First-principles data

alpha-quartz SiO2 (P3221), Ga on Si's site next to Sn on Si's site
functional: PBE0
remark: the host may rearrange around Ga_Si–Sn_Si(+1)
transition level above valence band (+1/0): 0.56 eV